half-Heusler ZrCoBi
functional: r²SCAN shifted to the HSE06 gap
static index of refraction (electronic only): 4.12
ε_∞: 17.0
RI at 589 nm: 5.52
direct absorption edge (α = 1 μm⁻¹): 2.27 eV
calculated optical absorption onset relative to E_g: 0.96 eV
direct absorption edge (α = 10 μm⁻¹): 2.32 eV

ordered Mg₀.₅Hg₀.₅SnAs₂ [I4̄, No. 82]
functional: r²SCAN+rVV10 shifted to the HSE06 gap
static index of refraction (electronic only): 3.64
ε_∞: 13.3
RI at 589 nm: 4.52
birefringence in the long-wavelength limit: 0.003
birefringence at 589 nm: 0.298
direct absorption edge (α = 1 μm⁻¹): 0.54 eV

FrLiCdPo2 [I-4m2]
functional: r²SCAN shifted to the HSE06 gap with spin–orbit coupling
static index of refraction (electronic only): 2.82
ε_∞: 7.95
RI at 589 nm: 3.11
birefringence in the long-wavelength limit: 0.038
birefringence at 589 nm: 0.273
direct absorption edge (α = 1 μm⁻¹): 0.72 eV

CsTc₃Se₄Br₂ [P2₁/c, No. 14]
functional: r²SCAN+rVV10 shifted to the HSE06 gap
static index of refraction (electronic only): 2.91
ε_∞: 8.49
RI at 589 nm: 3.25
birefringence in the long-wavelength limit: 0.246
birefringence at 589 nm: 0.563
direct absorption edge (α = 1 μm⁻¹): 1.78 eV

RbKSiSe₃ [C2/m, No. 12]
functional: r²SCAN+rVV10 shifted to the HSE06 gap
static index of refraction (electronic only): 2.03
ε_∞: 4.12
RI at 589 nm: 2.11
birefringence in the long-wavelength limit: 0.110
birefringence at 589 nm: 0.132
Abbe number (ν_d): 17

CsNaHfS₃ [Cmcm, No. 63]
functional: r²SCAN+rVV10 shifted to the HSE06 gap
static index of refraction (electronic only): 2.11
ε_∞: 4.44
RI at 589 nm: 2.21
birefringence in the long-wavelength limit: 0.117
birefringence at 589 nm: 0.165
Abbe number (ν_d): 13

KH₂ICl₈ [P1̄, No. 2]
functional: r²SCAN+rVV10 shifted to the HSE06 gap
static index of refraction (electronic only): 2.08
ε_∞: 4.35
RI at 589 nm: 2.30
birefringence in the long-wavelength limit: 0.103
birefringence at 589 nm: 0.210
Abbe number (ν_d): 4.5

KAtCl4 [I4/mcm]
functional: r²SCAN+rVV10 shifted to the HSE06 gap
static index of refraction (electronic only): 1.97
ε_∞: 3.87
RI at 589 nm: 2.06
birefringence in the long-wavelength limit: 0.243
birefringence at 589 nm: 0.287
Abbe number (ν_d): 14

Ba₂CePoO₆ [R3̄, No. 148]
functional: r²SCAN shifted to the HSE06 gap with spin–orbit coupling
static index of refraction (electronic only): 2.26
ε_∞: 5.10
RI at 589 nm: 2.39
birefringence in the long-wavelength limit: 0.032
birefringence at 589 nm: 0.029
Abbe number (ν_d): 11

Rb₂CaMnF₆ [Fm3̄m, No. 225]
functional: r²SCAN+U shifted to the HSE06 gap
static index of refraction (electronic only): 1.47
ε_∞: 2.16
RI at 589 nm: 1.48
Abbe number (ν_d): 91
direct absorption edge (α = 1 μm⁻¹): 7.85 eV
calculated optical absorption onset relative to E_g: 2.61 eV

Cs2TlCl3 [R-3c]
functional: r²SCAN shifted to the HSE06 gap with spin–orbit coupling
static index of refraction (electronic only): 1.75
ε_∞: 3.08
RI at 589 nm: 1.80
birefringence in the long-wavelength limit: 0.043
birefringence at 589 nm: 0.050
Abbe number (ν_d): 23

BaAgNpSe₃ [Cmcm, No. 63]
functional: r²SCAN+rVV10 shifted to the HSE06 gap
static index of refraction (electronic only): 2.65
ε_∞: 7.00
RI at 589 nm: 2.78
birefringence in the long-wavelength limit: 0.263
birefringence at 589 nm: 0.236
direct absorption edge (α = 1 μm⁻¹): 1.48 eV